DFT results

Calculations on ZrGa3 (I4/mmm) with r2SCAN yield a conventional cell volume of 137.5 Å³ and a number of formula units Z of 2. Calculations on AuIn₂ (R-3m) with r2SCAN yield a conventional cell volume (hexagonal axes, 54 atoms) of 1348 Å³. With PBE, we obtain for B₄Cr₃ (Immm) a conventional cell volume (Z = 2) of 111.7 Å³. Calculations on Pb3ZrSn2O9 (Cm) with MACE-MPA-0 (machine-learned potential) yield a conventional cell volume of 440.8 Å³ and a number of atoms in the cell of 30. With rVV10, we obtain for Cl₃V (R-3) (remark: not the ground state) a conventional cell volume (hexagonal axes, 24 atoms) of 537.4 Å³. Calculations on 2H-S₂Sn with rVV10 yield a conventional cell volume of 70.76 Å³ and a number of atoms in the cell of 3. With PET-MAD-S 1.6 (machine-learned potential), we obtain for Ca3Pb (Pm-3m) a conventional cell volume of 128.4 Å³, a number of formula units Z of 1 and a volume per atom of 32.10 Å³. With r2SCAN, we obtain for AlNNb₂ (R-3m) a conventional cell volume (hexagonal axes) of 169.7 Å³ and a number of formula units Z of 3. With r2SCAN, we obtain for ferroelectric LiNbO3 (R3c) a conventional cell volume (hexagonal axes, Z = 6) of 316.6 Å³. Calculations on Ba₂F₆Fe (I4/mmm) with r2SCAN yield a conventional cell volume of 275.0 Å³ and a number of atoms in the cell of 18. With PBE, we obtain for ILi₅O₆ (C2/m) a conventional cell volume of 223.7 Å³ and a number of formula units Z of 2. Calculations on As₅Ca₃InW (Cm) with r2SCAN yield a conventional cell volume of 3998 Å³ and a number of formula units Z of 16. With PBE, we obtain for GaV₂ (I4/mcm) a conventional cell volume (12 atoms) of 171.2 Å³. Calculations on GaB3N4 (P-43m) with TPSS yield a conventional cell volume (8 atoms) of 58.20 Å³. Calculations on Al₃As₅BGa (Imm2) with SevenNet-0 (machine-learned potential) yield a conventional cell volume of 428.0 Å³ and a number of atoms in the cell of 20. Calculations on CsCl-type BrCs (Pm-3m) with PBEsol yield a conventional cell volume (2 atoms) of 76.34 Å³.